Q: What does SG4 give for ordered Cd0.75Hg0.25Se0.5S0.25Te0.25 [Cm]?
A: The unit cell volume is 462.2 Å³, the number of atoms in the cell is 16 and the volume per atom is 28.89 Å³.

Q: What does LDA give for BaAg2 [Imma]?
A: The unit cell volume is 305.0 Å³ and the number of formula units Z is 4.

Task: estimate the PET-OMat-S (machine-learned potential) result for LiNbO3-type manganese metastannate (remark: not the ground state).
Answer: unit cell volume (hexagonal axes, Z = 6) 369.3 Å³

Q: What does r²SCAN+U+rVV10 give for CuPd2Br6 [C2/c]?
A: The unit cell volume is 938.2 Å³ and the number of atoms in the cell is 36.

Q: What does RPBE give for Ga3InP4 [Cm]?
A: The unit cell volume is 371.5 Å³, the number of formula units Z is 2 and the volume per atom is 23.22 Å³.

Task: estimate the PBE result for GaBN2 [Pna21].
Answer: unit cell volume 135.4 Å³ and number of atoms in the cell 16

Task: estimate the PBE result for Hf2Zr3S10 [R-3m].
Answer: unit cell volume (hexagonal axes) 912.9 Å³ and number of formula units Z 3

Task: estimate the r2SCAN result for TiTaN2 [P-3m1].
Answer: unit cell volume 41.38 Å³ and number of atoms in the cell 4

Task: estimate the LDA result for Al5N3O3 [Pmm2].
Answer: unit cell volume 122.4 Å³ and number of formula units Z 1

Q: What does HSE06 give for Ti5SnIn2O2 [I4/mmm]?
A: The unit cell volume (20 atoms) is 317.9 Å³.

Task: estimate the LDA result for Ba2WGaO6 [Fm-3m].
Answer: unit cell volume 500.5 Å³, number of atoms in the cell 40 and volume per atom 12.51 Å³

Q: What does r2SCAN give for AgZn4Ga2 [P1]?
A: The unit cell volume is 235.1 Å³ and the number of formula units Z is 2.

Task: estimate the r²SCAN-L result for YZn3Ga4 [P4/mmm].
Answer: unit cell volume (8 atoms) 143.3 Å³

Task: estimate the PBE result for ordered In0.5Al0.5P [P-4m2].
Answer: unit cell volume (4 atoms) 93.62 Å³ and volume per atom 23.40 Å³

Q: What does rigid-ion Morse (force field) give for GeSiO4 [P63mc]?
A: The unit cell volume is 226.3 Å³, the number of formula units Z is 2 and the volume per atom is 18.86 Å³.

Task: estimate the r²SCAN+rVV10 result for strontium metaborate [R-3].
Answer: unit cell volume (hexagonal axes) 1688 Å³ and number of atoms in the cell 126